Calculated properties

r²SCAN+rVV10 shifted to the HSE06 gap predicts that K2CeAcSe4 in P2/m has a refractive index at 589 nm normal to the ab plane of 2.03, a n (E ∥ b, λ = 589 nm) of 2.14 and a refractive index n along [100] at λ = 589 nm of 2.14. r²SCAN+rVV10 with HSE06 band edges gives the Ga_i defect in defect chalcopyrite ZnGa2Te4 in I-4 an E(+3/+1) - E_VBM of 0.68 eV, an E_CBM - E(+3/+1) of 1.12 eV, an E(+1/-1) - E_VBM of 1.56 eV and an E_CBM - E(+1/-1) of 0.24 eV.